Simulation summary

beta-O (space group R-3m) | r2SCAN+D3(BJ) (remark: doubtful: two programs disagree under rVV10) | conventional cell volume (hexagonal axes, 6 atoms) 109.4 Å³
Sr2ScAgF8 (space group I4/mmm) | HSE06 | conventional cell volume (24 atoms) 352.5 Å³
MnCo5Tl6 (space group Cmmm) | MACE-MPA-0 (machine-learned potential) | conventional cell volume (24 atoms) 414.7 Å³
Ag1 Cs2 F6 Ti1 (space group Fm-3m) | PBE | conventional cell volume (40 atoms) 742.9 Å³
Pt2CuSi (space group Fmmm) | PET-OMat-S (machine-learned potential) | conventional cell volume (32 atoms) 446.8 Å³
ferroelectric LiNbO3 (space group R3c) | TM (remark: doubtful: the cell isn't fully relaxed) | conventional cell volume (hexagonal axes, 30 atoms) 316.2 Å³
Al1 Br3 La2 Yb1 (space group P4/mmm) | r2SCAN+rVV10 | conventional cell volume (Z = 1) 225.0 Å³
2H-ZnSe | PBE+D3(BJ) | conventional cell volume 93.19 Å³ | number of formula units Z 2 | volume per atom 23.30 Å³